formula  space group  theory  remark  magnetic moment per formula unit [μB]
Mn-Pt-Ni compound MnPt$_{3}$Ni$_{4}$  P4/mmm  LDA  not the ground state; doubtful: the cell isn't fully relaxed  2.43
Ca$_{4}$NF$_{5}$  Immm  r2SCAN+rVV10  -  0.00
Cs$_{3}$Na$_{2}$AgF$_{9}$ (cesium sodium silver fluoride)  P$\bar{3}$m1  r²SCAN  -  1.00
CsGaTe$_{2}$ (cesium gallium telluride)  C2/c  HSEsol  -  0.00
L21 SnMnNi$_{2}$  -  GGA-PBEsol  -  3.95
NbSe2Cl2  C2/m  HSE  -  0.00
CoPt3Si8  Pm-3m  LDA  -  0.00
KTh$_{2}$V$_{3}$O$_{12}$ (potassium thorium vanadium oxide)  C2/c  r2SCAN+U  -  0.00
Ti-Nb-In compound Ti$_{4}$NbIn$_{3}$  Cmmm  r²SCAN  -  0.00
Ti-W-Cr compound TiW$_{2}$Cr  F$\bar{4}$3m  r²SCAN  -  0.00
Hf$_{15}$WO$_{32}$ (hafnium tungsten oxide)  P1  r²SCAN  the magnetic order is undecided  2.00
Ti4Ni9Ga3  Pm-3m  GGA-PBE  -  0.00
Bi4TaV3O16  P2  r2SCAN+U  -  0.00
Ho-In compound Ho$_{4}$In$_{3}$  I4/mmm  r2SCAN+rVV10  4f moments left out  1.35
Ta-V-Co compound TaVCo$_{6}$  Cmmm  AM05  doubtful; another spin order may be lower  4.59
NiHfSe$_{4}$ (nickel hafnium selenide)  P2/m  r2SCAN+rVV10  -  0.22
Zr-Cr-Mn-Co compound Zr$_{2}$CrMnCo$_{2}$  Cmcm  HSE  doubtful: the cell isn't fully relaxed; another spin order may be lower  8.68
MnBi$_{2}$Te$_{4}$ (manganese bismuth telluride)  R$\bar{3}$m  vdW-DF2  other calculations of this phase find no net moment  5.00
Ta-Fe-Ni compound TaFeNi$_{2}$  P4/mmm  SCAN  -  0.92
As$_{3}$TeSe$_{2}$  P$\bar{3}$m1  rev-vdW-DF2  -  0.00
delta-WO$_{3}$  -  r2SCAN+rVV10  -  0.00
K3(SH)2(SeH)  P-1  r²SCAN  -  0.00
GaSb3O6  P21/m  r2SCAN+rVV10  -  0.00
Ni$_{4}$H (nickel hydride)  Pm$\bar{3}$m  r²SCAN  -  2.38
LaFe$_{2}$C$_{3}$ (lanthanum iron carbide)  Cmcm  r²SCAN  -  0.00
Zr-Rh-Pd-Co compound ZrRhPdCo  Pmmm  r2SCAN+SOC  another spin order may be lower  1.69
Hg$_{2}$PbSeS$_{2}$  P1  HSE06+D3  -  0.00
AlZnSbTe  Pca2$_{1}$  r²SCAN  -  0.00
Hg$_{2}$GeO$_{4}$  Fddd  r2SCAN+rVV10  -  0.00
Au$_{2}$MnF$_{6}$ (gold manganese fluoride)  C2/m  MGGAC  another spin order may be lower  3.00
half-Heusler RuVSb  -  r²SCAN  -  0.00
NbFe2Te3  P21/m  LDA  -  4.29